Compound  Symmetry  Functional  Binding energy of a hydrogen-like donor [meV]  Orbital radius of a hydrogen-like donor [Å]  Static permittivity that screens a point charge
cubic perovskite CsF₃Hg  Pm3̄m, no. 221  DFT (r2SCAN)  63.59  10.4  11.8